compound	symmetry	theory	remark	result
Cu2PdGeO5	P2/m	r²SCAN	the magnetic order is undecided	net moment 0.93 μB/formula unit
tetragonal GdZr2Pd2	I4/mmm, #139	r²SCAN	another spin order may be lower	net magnetic moment 7.74 μB per formula unit
tetragonal NaInS2	P-4m2, #115	HSE	-	total spin moment 0.00 μB/formula unit
orthorhombic Cs2Te3	Cmc2_1, #36	HSEsol	-	total spin moment 0.00 μB/formula unit
tetragonal Li2MgZn2	P4_12_12, #92	r²SCAN	-	magnetic moment 0.00 μB/formula unit
La2FeMoO6	P21/c	r²SCAN	-	total spin moment 2.0 μB/formula unit
Y2SbS	Pnma	GGA-PBEsol	-	total spin moment 0.00 μB per formula unit
monoclinic Cd4SiS6	Cc, #9	HSE	-	total spin moment 0.00 μB/formula unit
trigonal Pd2CoNi	P3m1, #156	AM05	another spin order may be lower	magnetic moment 3.17 μB per formula unit
cubic VIrAl2	Fm-3m, #225	PBEsol+SOC	-	total magnetic moment 2.60 μB per formula unit
monoclinic TiBrClI	P2_1/m, #11	N12	doubtful: the cell's symmetry or starting geometry may have kept it from a lower structure	magnetic moment 0.16 μB/formula unit
monoclinic Mn2TaO3F3	P2_1, #4	r2SCAN+U	-	magnetic moment per formula unit 0.00 μB
tetragonal TiTaRuCo	P4mm, #99	GGA-PBEsol	another spin order may be lower	total spin moment 1.31 μB/formula unit
tetragonal CeZnAsN	P4/nmm, #129	r2SCAN+rVV10	-	net magnetic moment 0.00 μB/formula unit
Au5Si3	Pnc2	GGA-PBEsol	-	magnetic moment 0.00 μB per formula unit
SrAuGa2Si	I4mm	GGA-PBE	-	total magnetic moment 0.00 μB per formula unit
LiAlSiTe4	Pm	r2SCAN+rVV10	-	total spin moment per formula unit 0.00 μB
CoNi3Si6P2	R-3m	r²SCAN	-	total spin moment 0.00 μB/formula unit
Hf2Ag	I4/mcm	r2SCAN+rVV10	-	net magnetic moment per formula unit 0.00 μB
orthorhombic LaBiAl2O6	Imm2, #44	HSE	-	magnetic moment 0.00 μB per formula unit
trigonal HfMo3O8	P3m1, #156	HSE	-	total spin moment per formula unit 0.00 μB
MnVS4	P-6m2	DFT-LDA	another spin order may be lower	total magnetic moment 0.85 μB per formula unit
Nb8Mn5Fe3	Pm-3m	GGA-PBEsol	another spin order may be lower	magnetic moment per formula unit 2.43 μB
GdNi4B4	P42/n	r²SCAN	the magnetic order is undecided	net moment 7.17 μB/formula unit